## TiV2O6 [Cm, #8]
r2SCAN+U results
constant-volume heat capacity (Cv, 50 K): 13.5 J/(mol K)
constant-volume heat capacity (Cv, 100 K): 52.2 J/(mol K)
constant-volume heat capacity (Cv, 200 K): 122.4 J/(mol K)
constant-volume heat capacity (Cv, 298 K): 162.0 J/(mol K)
constant-volume heat capacity (Cv, 600 K): 204.3 J/(mol K)
constant-volume heat capacity (Cv, 1000 K): 216.9 J/(mol K)

## Sr2PdBr [P21/m]
r2SCAN+rVV10 results
energy above the ground-state hull: 18 meV/atom
cohesive energy per atom: 3.67 eV per atom
electronic DOS g(E_F): 0.39 per eV per atom
Sommerfeld parameter γ from the bare DOS at E_F: 3.68 mJ/(mol K²)
ρ: 4.95 g cm⁻³

## CoPdSb4 [P2/m, #10]
r²SCAN results
energy above the ground-state hull: 8 meV/atom
cohesive energy per atom: 3.40 eV per atom
electronic DOS g(E_F): 0.25 per eV per atom
Sommerfeld parameter γ from the bare DOS at E_F: 3.60 mJ/(mol K²)
ρ: 8.21 g cm⁻³
heat of formation with spin-orbit effects included: -0.228 eV per atom

## Ba2NiCuAs2 [P-6m2, #187], lattice parameters set to Ba2NiAuAs2 values
PBEsol+DMFT results
coefficient of the T-linear term in the electronic heat capacity: 17.520 mJ/(mol K²)

## Ba4SI4 [C2/m]
r2SCAN+rVV10 results
energy above the ground-state hull: 32 meV/atom
cohesive energy per atom: 3.90 eV per atom
electronic DOS g(E_F): 0.52 per eV per atom
Sommerfeld parameter γ from the bare DOS at E_F: 11.07 mJ/(mol K²)
ρ: 4.81 g cm⁻³
heat of formation with spin-orbit effects included: -1.915 eV per atom

## YCdIn [P63mc, #186]
r²SCAN results
energy above the ground-state hull: 0.0 meV/atom
cohesive energy per atom: 3.09 eV per atom
electronic DOS g(E_F): 0.15 per eV per atom
Sommerfeld parameter γ from the bare DOS at E_F: 1.08 mJ/(mol K²)
ρ: 6.99 g cm⁻³

## Zr4AgSi4 [C2/m, #12]
r²SCAN results
energy above the ground-state hull: 60 meV/atom
cohesive energy per atom: 5.73 eV per atom
electronic DOS g(E_F): 0.37 per eV per atom
Sommerfeld parameter γ from the bare DOS at E_F: 7.83 mJ/(mol K²)
ρ: 6.12 g cm⁻³

## chalcopyrite AgGaSe2
r²SCAN results
vibrational entropy at 50 K: 31.2 J/(mol K)
vibrational entropy at 100 K: 70.4 J/(mol K)
vibrational entropy at 200 K: 126.8 J/(mol K)
vibrational entropy at 298 K: 164.0 J/(mol K)
vibrational entropy at 600 K: 232.0 J/(mol K)
vibrational entropy at 1000 K: 282.8 J/(mol K)
lab value: standard entropy 159.6 J/(mol K) (298 K, EMF)